Computed values

a-SiO2/mostly crystalline HfO2 interface with a layer of Tl oxide at a coverage of 3.6×10¹⁴ cations/cm² / r2SCAN with HSE06's opening (remark: a learned potential made the glass; this method failed its lab check) / computed band gap Eg of the slab 4.266 eV
amorphous SiO2/largely crystalline HfO2 with a mixed oxide layer of 50% Ce and 50% Li / r2SCAN with HSE06's opening (remark: a learned potential made the glass) / computed band gap Eg of the slab 2.706 eV
amorphous SiO2/largely crystalline HfO2 with an oxide layer of 50% B and 50% P / r2SCAN with HSE06's opening (remark: a learned potential made the glass) / computed band gap Eg of the slab 4.830 eV